First-principles data

r2SCAN run on Y2Co2Ru (C2/c) finished: cell volume (20 atoms) = 369.2 Å³
PBEsol run on Sn2InTaO6 (P4/mmm) finished: cell volume V = 136.6 Å³, number of formula units Z = 1, volume per atom = 13.66 Å³
r²SCAN+U run on Cl4 K2 Mn1 (#139) finished: cell volume V (14 atoms) = 393.1 Å³
HSE06 run on Co3 Ir1 Ti2 (#31) (remark: doubtful: it relaxed to a cell whose proportions differ from the given one's by over 8%) finished: volume of the conventional unit cell (12 atoms) = 147.9 Å³, volume per atom = 12.33 Å³
HSE06+D3 run on As2 Br2 S1 Se1 (#6) finished: volume of the unit cell = 160.5 Å³, number of atoms in the cell = 6
r2SCAN run on B2 Fe3 Th1 (#191) finished: unit-cell volume = 73.50 Å³, number of formula units Z = 1
PET-OMAD-S+D3(BJ) (machine-learned potential) run on P (R-3m) finished: unit-cell volume (hexagonal axes, 24 atoms) = 462.9 Å³
HSE06 run on F24 Ge1 Mg2 Zn9 (#12) finished: volume of the conventional unit cell = 860.4 Å³, number of formula units Z = 2